Calculated properties

compound & symmetry & method & result \\
\hline
triclinic K₂Au₂SnS₄ & P1̄, No. 2 & r2SCANh & unit cell volume 496.4 Å³; number of atoms in the cell 18; volume per atom 27.58 Å³ \\
monoclinic BaPt₂BiAs & P2₁/m, No. 11 & r²SCAN & unit cell volume 249.3 Å³; number of atoms in the cell 10 \\